According to DFT-r2SCAN, Co4NiVS8 (R3m) (remark: other calculations of this phase find no net moment) has a net moment of 2.97 μB/formula unit.

According to r2SCAN+U, trigonal Rb3BaMn2F9 (P-3m1, trigonal) has a magnetic moment of 0.00 μB/formula unit.

At the DFT-r2SCAN level, rhombohedral CaCoAl4As2 (R-3m, rhombohedral) shows a net magnetic moment of 0.00 μB per formula unit.

At the DFT-r2SCAN level, rhombohedral Eu6SbO12 (R-3, rhombohedral) shows a net magnetic moment of 35.00 μB per formula unit.

According to DFT-r2SCAN, tetragonal YZr4N4 (I4/m, tetragonal) has a total magnetic moment per formula unit of 0.00 μB.

According to DFT-r2SCAN, hexagonal Ti6ZnSn (P-6m2, hexagonal) has a total spin moment of 0.07 μB/formula unit.

According to r2SCAN+rVV10, monoclinic Rb2HfS3 (C2/m, monoclinic) has a total spin moment per formula unit of 0.00 μB.

At the r2SCAN+U level, monoclinic Rb2PuF7 (C2/c, monoclinic) shows a total spin moment of 3.0 μB/formula unit.

At the r2SCAN+rVV10 level, trigonal Rb2In4Se7 (P31c, trigonal) shows a magnetic moment of 0.00 μB per formula unit.

According to optB86b-vdW, orthorhombic Fe3Co3Pb2C2 (Pmmm, orthorhombic) (remark: another spin order may be lower) has a net magnetic moment of 1.10 μB per formula unit.

According to r2SCAN+D4, tetragonal LiSiBO4 (I-4, tetragonal) has a total spin moment of 0.00 μB per formula unit.

At the TM level, tetragonal VBBiO (P4/nmm, tetragonal) (remark: another spin order may be lower) shows a magnetic moment per formula unit of 1.78 μB.

At the DFT-r2SCAN level, monoclinic Sc5AsS4 (C2/m, monoclinic) shows a net moment of 0.00 μB/formula unit.

According to DFT-r2SCAN, Ba5In (C2/m) has a net magnetic moment per f.u. of 0.00 μ_B.

At the DFT (LDA) level, CdCrTe2 (R3m) (remark: another spin order may be lower) shows a magnetic moment of 4.0 μB per formula unit.

According to DFT-r2SCAN, hexagonal SrZnSi2N4 (P6322, hexagonal) has a magnetic moment per formula unit of 0.00 μB.

According to HSE12s, tetragonal RhPd3 (I4/mmm, tetragonal) has a magnetic moment of 2.88 μB per formula unit.

At the r2SCAN+rVV10 level, triclinic Bi2IrSe5 (P-1, triclinic) shows a net magnetic moment of 0.00 μB per formula unit.

At the r2SCAN+U level, rhombohedral ZnNiF6 (R-3, rhombohedral) shows a total spin moment of 0.00 μB/formula unit.

According to DFT (LDA), orthorhombic CuInSnO4 (Imma, orthorhombic) has a magnetic moment of 0.00 μB/formula unit.

According to r2SCAN+U, monoclinic Fe7Ti3O15 (Cc, monoclinic) has a net magnetic moment of 0.00 μB/formula unit.

According to rVV10, 1T-VSe2 has a total spin moment of 0.76 μB/formula unit.

At the r2SCAN+rVV10 level, CaSbIO7 (Imma) shows a total magnetic moment of 0.00 μB/formula unit.

At the DFT-r2SCAN level, tetragonal TmCo4Sn6 (I-42m, tetragonal) (remark: 4f moments left out) shows a net magnetic moment of 1.31 μB/formula unit.